Rb<sub>2</sub>InBiCl<sub>6</sub> in R3 was studied in DFT-PBEsol, where its cell volume (hexagonal axes) equals 1028 Å³ and its number of atoms in the cell equals 30.